Calculated properties

Within r2SCAN+rVV10, rhombohedral C18H48GeSi3Sn in R3, No. 146 is found to have a m* of holes parallel to the (001) plane of 16 mₑ and a c-axis hole effective mass of 13 mₑ.